Computed values

In2Te5 (I4/m) | r²SCAN+rVV10 shifted to the HSE06 gap | ordinary index n_o at 589 nm (E ⊥ c): 5.31 | c-axis refractive index at 589 nm: 3.79
Zr3Ir2Sn3 (P-62m) | r2SCAN | average Bader charge of Zr: 1.58 e | average Bader charge of Ir: -1.76 e | average Bader charge of Sn: -0.41 e
Hg2ZnS2Se (I4mm) | rSCAN (remark: doubtful: it includes the strain energy of another functional's geometry) | E_f: -0.25 eV per atom
CeV2 (P6/mmm) | LDA | E_f: 0.58 eV per atom
Pt2SbS4 (I41/a) | r2SCAN | G-modulus: 38.5 GPa | Young's modulus of elasticity: 101 GPa | negative ratio of transverse to axial strain: 0.31 | crystal density: 7.90 g/cm^3 | B: 89.4 GPa | universal anisotropy index A^U: 1.6
ScZrPt2 (Cmcm) | r2SCAN | first-neighbor distance r(Zr–Pt): 2.71 Å | first-neighbor distance r(Sc–Pt): 2.75 Å
CoIr3 (Pm-3m) | r2SCAN | total magnetic moment per atom: 0.00 Bohr magnetons per atom
Nb2Ta3Mo4 (P-3m1), in the unit cell of Nb2W3Mo4 | r2SCAN | DOS within ~0.2 eV of E_F: 0.664 states/eV per atom
ordered Sn0.5Ge0.5Te (R3m), T = 300 K | r²SCAN+rVV10 | κ-weighted median phonon group velocity for transport along the least conductive direction: 0.66 km/s | median heat-carrier lifetime in the least thermally conductive direction: 14 ps
PbMgFe2O6 (R3) | HSE06 | calculated lowest direct bandgap: 2.70 eV | calculated fundamental gap including spin–orbit effects: 2.48 eV
Cs4HBrCl2 (P2/m) | r²SCAN+rVV10 | average Bader charge of Cs: 0.83 e | average Bader charge of H: -0.78 e | average Bader charge of Br: -0.82 e | average Bader charge of Cl: -0.86 e
Ru2Al3 (I4/mmm), Li incorporated on the Al sublattice (LiAl) (next to 6 Al and 8 Ru), 1/15 substitution | PET-OMat-S (machine-learned potential) | ΔE_sub: 2.21 eV
MgCN2 (I-42d) | HSE06 | E_f: -0.12 eV per atom [measured: MgCN2 (R-3m): formation enthalpy = -61 kcal/mol, or -0.661 eV/atom (298 K)]
1T-TaS2 (P-3m1), +3.6% uniaxial strain parallel to [11-20] | LDA | calculated E_gap: 0.00 eV
VS2 (Pa-3), in the unit cell of MnS2 | HSE06 | calculated E_gap: 1.82 eV
BaSn2O3 (Imma) | HSE06 + SOC | Seebeck tensor component S_aa at 600 K without doping: -522 μV/K | Seebeck tensor component S_aa at 900 K without doping: -375 μV/K | S_b (undoped, 600 K): 1169 μV/K | S_b (undoped, 900 K): 847 μV/K | undoped thermopower at 600 K with ∇T along c: -792 μV/K | undoped thermopower at 900 K with ∇T along c: -608 μV/K
CaRu2C2 (I4/mmm) | r2SCAN | abs(C_Q) for Ru: 132 MHz | max. NQR freq. (Ru): 39.5 MHz | carbon electric field gradient (V_zz): 1.62 ×10²¹ V/m² | EFG asymmetry parameter η at the C site: 0.00
CuIn2PSe2 (I-4m2), (100) surface, 8.2 Å film | r2SCAN | calculated direct band gap: 0.308 eV
CdSe2O5 (C2/c) | r2SCAN | electron effective mass: 1.30 m₀
Ti2Nb2C3 (C2/m), (001) slab, thickness t = 5.3 Å | r2SCAN | workfunction: 3.51 eV
Bi3SbSe2Te4 (Pm) | r²SCAN+D3(BJ) | electron effective mass: 0.11 m₀
gamma-MnO2 (C2/m) | r²SCAN+U | energy above the hull (EAH): 0.0 meV atom⁻¹ | crystal density: 4.97 g/cm^3 [measured: MnO2 (pyrolusite, P42/mnm): density = 5.06 g/cm³ (single crystal)]
Pt12CuZn3 (P4/mmm) | r2SCAN | imaginary part of the interband dielectric function at 0.5 eV: 94 | imaginary part of the interband dielectric function at 0.75 eV: 56 | imaginary part of the interband dielectric function at 1 eV: 51 | imaginary part of the interband dielectric function at 1.25 eV: 40 | imaginary part of the interband dielectric function at 1.5 eV: 30 | imaginary part of the interband dielectric function at 2 eV: 22
Sc2LiAgTe4 (Ima2) | r2SCAN | orientationally averaged effective hole mass (harmonic average): 0.465 m₀
Mn2InC (P63/mmc) | r2SCAN | C11: 272 GPa | C12: 70.8 GPa | C13: 73.0 GPa | C33: 246 GPa | C44: 81.7 GPa
Pd3Cu3B (Fd-3m) | r2SCAN | G-modulus: 58.0 GPa | Young's modulus of elasticity: 157 GPa | negative ratio of transverse to axial strain: 0.36 | crystal density: 10 g/cm^3 | B: 185 GPa | universal anisotropy index A^U: 0.04
CaNiGeN (P4/nmm) | r2SCAN | B_0: 116 GPa
FrLiZnS2 (I-4m2) | r2SCAN | basal-plane hole effective mass: 1.7 m₀ | hole eff. mass (c direction): 3.0 m₀
Li2ZnSiS2Se2 (C2) | r²SCAN+SOC | atomic volume: 20.7 Å³/atom
Rh6Sn4B (P63/mmc) | r2SCAN | volume-specific absorption cross-section σ_abs/V of a small sphere in H₂O (400–700 nm): 16 μm²/μm³ | volume-specific absorption cross-section σ_abs/V of a small sphere in H₂O (700–1350 nm): 3.1 μm²/μm³
Ta4Nb4Rh (I4/mmm) | r2SCAN | DOS at the Fermi level (SOC included): 0.87 per eV per atom | cohesion energy calculated with SO coupling: 6.94 eV per atom
Sr3Pu2HfAs6 (C2/m) | r²SCAN+rVV10 | ΔE to next VB (same spin): 0.15 eV